Calculations on CaLaRh4 (F-43m) with r2SCAN yield a reflectivity (450 nm) of 51 %, a reflectivity (550 nm) of 60 %, a reflectivity (633 nm) of 70 % and a reflectivity (650 nm) of 70 %.
Calculations on Mg4Rh3Ag (R-3m) with r2SCAN yield a reflectivity (450 nm) of 54 %, a reflectivity (550 nm) of 59 %, a reflectivity (633 nm) of 62 % and a reflectivity (650 nm) of 63 %.
With r2SCAN, we obtain for BaPd2AsP (I4/mmm) a reflectivity (450 nm) of 34 %, a reflectivity (550 nm) of 40 %, a reflectivity (633 nm) of 41 % and a reflectivity (650 nm) of 41 %.
With r2SCAN, we obtain for HfPd4Al3 (R-3m) a reflectivity (450 nm) of 43 %, a reflectivity (550 nm) of 56 %, a reflectivity (633 nm) of 52 % and a reflectivity (650 nm) of 52 %.